| formula | space group | functional | result |
|---|---|---|---|
| Cs₂CdZrSe₄ | Fddd | DFT-r2SCAN | unit cell volume 2460 Å³; number of formula units Z 8 |
| Rh₃Zn₂In | P4/mmm | DFT-r2SCAN | cell volume V (Z = 1) 85.97 Å³; volume per atom 14.33 Å³ |
| NbRuO₄ | Cmmm | DFT (LDA) | cell volume (Z = 2) 129.2 Å³ |
| TaAl | P4/mmm | DFT-PBE | unit-cell volume 33.53 Å³; number of atoms in the cell 2; volume per atom 16.77 Å³ |